With DFT (r2SCAN), we obtain for Li2MnSiS4 [I-4, no. 82] a conventional cell volume of 320.5 Å³, a number of formula units Z of 2 and a volume per atom of 20.03 Å³. With DFT (r2SCAN), we obtain for Nb2Mo3 [C2/m, no. 12] a unit cell volume of 164.5 Å³, a number of formula units Z of 2 and a volume per atom of 16.45 Å³. Calculations on CdSnSCl2 [Cmcm, no. 63] with rVV10 yield a volume of the conventional unit cell (Z = 4) of 504.9 Å³. Calculations on fluorite-type nickel disilicide with DFT (r2SCAN) yield a cell volume of 155.7 Å³, a number of atoms in the cell of 12 and a volume per atom of 12.98 Å³. Calculations on Mg5ZnS3Se3 [R3, no. 146] with DFT (LDA) yield a unit-cell volume (hexagonal axes) of 842.7 Å³, a number of formula units Z of 3 and a volume per atom of 23.41 Å³. With DFT (r2SCAN), we obtain for lithium indium diselenide [R-3m, no. 166] a volume of the conventional unit cell (hexagonal axes) of 260.5 Å³ and a number of atoms in the cell of 12. Calculations on ordered Mg0.25Cd0.5Hg0.25S [P3m1, no. 156] with r2SCAN+D3(BJ) yield a volume of the unit cell of 196.0 Å³ and a number of atoms in the cell of 8. With DFT-PBEsol, we obtain for Li3SbS3 [R-3] a unit cell volume (hexagonal axes) of 820.3 Å³ and a number of formula units Z of 6.